First-principles data

crystal	symmetry	system	functional	remark	result
BaSb2Se4	P21/c	F atom occupying a Se lattice site (FSe), 4e position (0.23, 0.16, 0.57), grown under conditions most conducive to this defect	r²SCAN+rVV10 with HSE06 band edges	-	defect formation energy of the +1 charge state for EF at the valence band edge 0.36 eV; defect formation energy of the 0 charge state for EF at the valence band edge 1.41 eV; defect formation energy of the -1 charge state for EF at the valence band edge 2.06 eV
CuGa2AsS2	I-4m2	As-site vacancy (VAs), growth conditions giving the lowest defect formation energy	r²SCAN with HSE06 band edges	-	defect formation energy of the +1 charge state for EF at the valence band edge 1.58 eV; defect formation energy of the -1 charge state for EF at the valence band edge 2.25 eV; defect formation energy of the -2 charge state for EF at the valence band edge 3.73 eV; defect formation energy of the -3 charge state for EF at the valence band edge 5.47 eV
Ca8AsP3I4	R-3m	As-site vacancy (VAs), growth conditions giving the lowest defect formation energy	r²SCAN+rVV10 with HSE06 band edges	further charges may be stable	defect formation energy of the +3 charge state for EF at the valence band edge -2.16 eV; defect formation energy of the +2 charge state for EF at the valence band edge -2.26 eV; defect formation energy of the +1 charge state for EF at the valence band edge -1.33 eV
Bi3GaS6	Cmc21	Bi-site vacancy (VBi), 8b (0.19 0.4 0.07), allowed μi giving the lowest defect E_form	r²SCAN+rVV10 with HSE06 band edges	further charges may be stable	defect formation energy of the +3 charge state for EF at the valence band edge -1.64 eV; defect formation energy of the +2 charge state for EF at the valence band edge -0.78 eV; defect formation energy of the +1 charge state for EF at the valence band edge -0.21 eV; defect formation energy of the 0 charge state for EF at the valence band edge 1.54 eV; defect formation energy of the -1 charge state for EF at the valence band edge 2.21 eV; defect formation energy of the -2 charge state for EF at the valence band edge 3.82 eV
stibnite Sb2S3	Pnma	Sb vacancy, site 4c at 0.03 0.25 0.17, in the growth that favours it most	r²SCAN+rVV10 with HSE06 band edges	-	defect formation energy of the +3 charge state for EF at the valence band edge -0.21 eV; defect formation energy of the +2 charge state for EF at the valence band edge -0.06 eV; defect formation energy of the +1 charge state for EF at the valence band edge 0.20 eV; defect formation energy of the 0 charge state for EF at the valence band edge 1.50 eV; defect formation energy of the -1 charge state for EF at the valence band edge 1.96 eV; defect formation energy of the -3 charge state for EF at the valence band edge 3.12 eV
BaTi4O9	Pmmn	N atom occupying an O lattice site (NO), 4e position (0.25, 0.6, 0.94), grown under conditions most conducive to this defect	r²SCAN with HSE06 band edges	-	defect formation energy of the +3 charge state for EF at the valence band edge -3.34 eV; defect formation energy of the +2 charge state for EF at the valence band edge -1.93 eV; defect formation energy of the 0 charge state for EF at the valence band edge 2.72 eV; defect formation energy of the -1 charge state for EF at the valence band edge 4.64 eV
Ga7AlSb8	F-43m	O atom occupying a Sb lattice site (OSb), 16e position (0.37, 0.37, 0.37), grown under conditions most conducive to this defect	r²SCAN+rVV10 with HSE06 band edges	further charges may be stable	defect formation energy of the +1 charge state for EF at the valence band edge 3.94 eV; defect formation energy of the 0 charge state for EF at the valence band edge 4.26 eV; defect formation energy of the -1 charge state for EF at the valence band edge 4.41 eV
mohite (Cu2SnS3)	-	Sb atom occupying a Sn lattice site (SbSn), growth conditions giving the lowest defect formation energy	r²SCAN with HSE06 band edges	further charges may be stable	defect formation energy of the -1 charge state for EF at the valence band edge 1.44 eV
Ca6GaN5	P63/mcm	N self-interstitial (N_i), growth conditions giving the lowest defect formation energy	r²SCAN with HSE06 band edges	further charges may be stable	defect formation energy of the 0 charge state for EF at the valence band edge 2.02 eV; defect formation energy of the -1 charge state for EF at the valence band edge 3.87 eV; defect formation energy of the -2 charge state for EF at the valence band edge 5.67 eV
HgCd2S3	Cmc21	S-on-Cd antisite (SCd), growth conditions giving the lowest defect formation energy	r²SCAN+rVV10 with HSE06 band edges	further charges may be stable	defect formation energy of the +3 charge state for EF at the valence band edge 0.99 eV; defect formation energy of the +2 charge state for EF at the valence band edge 0.75 eV; defect formation energy of the +1 charge state for EF at the valence band edge 1.09 eV; defect formation energy of the 0 charge state for EF at the valence band edge 1.79 eV
AgMg2GaTe4	I-42m	Si atom occupying a Ga lattice site (SiGa), growth conditions giving the lowest defect formation energy	r²SCAN+rVV10 with HSE06 band edges	-	defect formation energy of the +1 charge state for EF at the valence band edge -0.41 eV; defect formation energy of the 0 charge state for EF at the valence band edge 1.17 eV; defect formation energy of the -1 charge state for EF at the valence band edge 2.89 eV
Cu2CdSiS4	Pmn21	In atom occupying a Cd lattice site (InCd), growth conditions giving the lowest defect formation energy	r²SCAN with HSE06 band edges	-	defect formation energy of the +1 charge state for EF at the valence band edge -0.66 eV; defect formation energy of the -1 charge state for EF at the valence band edge 2.73 eV
Li5TaO5	C2/m	C atom occupying an O lattice site (CO), Wyckoff position 2d (0, 0.5, 0.5), growth conditions most favorable for the defect	r²SCAN with HSE06 band edges	further charges may be stable	defect formation energy of the +4 charge state for EF at the valence band edge -5.87 eV; defect formation energy of the +3 charge state for EF at the valence band edge -3.44 eV; defect formation energy of the +1 charge state for EF at the valence band edge 1.03 eV; defect formation energy of the 0 charge state for EF at the valence band edge 4.13 eV; defect formation energy of the -1 charge state for EF at the valence band edge 6.95 eV
Ca3ZrSi2O9	P21/c	O-site vacancy (VO), 4e position (0.34, 0.61, 0.02), grown under conditions most conducive to this defect	r²SCAN with HSE06 band edges	-	defect formation energy of the +2 charge state for EF at the valence band edge -6.10 eV; defect formation energy of the +1 charge state for EF at the valence band edge -2.26 eV; defect formation energy of the 0 charge state for EF at the valence band edge 2.58 eV; defect formation energy of the -1 charge state for EF at the valence band edge 8.15 eV
α-Bi2Te3	-	Te self-interstitial (Te_i), growth conditions giving the lowest defect formation energy	r²SCAN+rVV10 with HSE06 band edges	-	defect formation energy of the +4 charge state for EF at the valence band edge 0.83 eV; defect formation energy of the +3 charge state for EF at the valence band edge 1.05 eV; defect formation energy of the +1 charge state for EF at the valence band edge 1.47 eV; defect formation energy of the 0 charge state for EF at the valence band edge 1.70 eV; defect formation energy of the -1 charge state for EF at the valence band edge 2.91 eV; defect formation energy of the -2 charge state for EF at the valence band edge 3.45 eV
beta-V2O5	-	Ti atom occupying a vanadium lattice site (Ti_V), position 2e, fractional coordinates 0.2, 0.25, 0.4, with the crystal's decomposition phases as atomic reservoirs	r²SCAN+rVV10 with HSE06 band edges	-	defect formation energy of the -1 charge state for EF at the valence band edge 2.86 eV